ordered Mg0.5Zn0.5H2O2 in P2/m by LDA → volume of the unit cell 73.27 Å³, number of atoms in the cell 10, volume per atom 7.327 Å³
CeTi7O16 in Cm by r²SCAN → volume of the unit cell (48 atoms) 579.8 Å³
TlAlF4 in C2/c by LDA → volume of the unit cell (Z = 4) 306.5 Å³
Rb2Zn2TeO6 in C2/m by r²SCAN → volume of the unit cell (Z = 2) 326.9 Å³
CoNiBe2 in P4/mmm by r²SCAN → volume of the unit cell (Z = 1) 34.16 Å³
ordered AcBr2.5Cl0.5 in Amm2 by r2SCAN+rVV10 → volume of the unit cell (16 atoms) 508.8 Å³, volume per atom 31.80 Å³
Ba2Bi2O5 in P21/c by SevenNet-l3i5 (machine-learned potential) → volume of the unit cell (Z = 2) 359.4 Å³
Nb4CoSi in P4/mcc by PET-OMAD-S (machine-learned potential) → volume of the unit cell (Z = 2) 187.4 Å³, volume per atom 15.61 Å³
ordered SnCd0.5Zn0.5O2 in Cm by r²SCAN → volume of the unit cell 280.1 Å³, number of atoms in the cell 16
LiV2O4 in Fd-3m by r²SCAN → volume of the unit cell 555.4 Å³, number of formula units Z 8
CsCl-type CaCd by RPBE → volume of the unit cell 60.36 Å³, number of atoms in the cell 2
ordered TlAlPSb0.25As0.75 in P3m1 by r²SCAN → volume of the unit cell 411.3 Å³, number of atoms in the cell 16
YNaGe2S4 in P2/m by LDA → volume of the unit cell 159.9 Å³, number of formula units Z 1
La2GaAl2Ge in P-6m2 by WC → volume of the unit cell 140.8 Å³, number of atoms in the cell 6
UHfSnS6 in P-31c by r2SCAN+rVV10 → volume of the unit cell (18 atoms) 437.8 Å³
calcite-type NiCO3 by PBE+U → volume of the unit cell (hexagonal axes) 279.3 Å³, number of atoms in the cell 30
NbP2 in C2/m by optB88-vdW → volume of the unit cell 196.9 Å³, number of atoms in the cell 12
Sr2La2ZnW2O12 in R-3 by r²SCAN → volume of the unit cell (hexagonal axes) 738.1 Å³, number of formula units Z 3
Na2Te2O5 in C2/c by r²SCAN → volume of the unit cell (72 atoms) 1094 Å³
Cs2LiBiO4 in I-4 by r²SCAN → volume of the unit cell (Z = 2) 326.2 Å³
GdPd3 in Pm-3m by r²SCAN → volume of the unit cell (4 atoms) 69.68 Å³
zinc-blende GaN by Tersoff (force field) → volume of the unit cell 91.04 Å³, number of formula units Z 4
zinc-blende GaSb in F-43m by r²SCAN → volume of the unit cell 230.5 Å³, number of formula units Z 4
NaLiTiF6 in P312 by r²SCAN → volume of the unit cell 102.4 Å³, number of formula units Z 1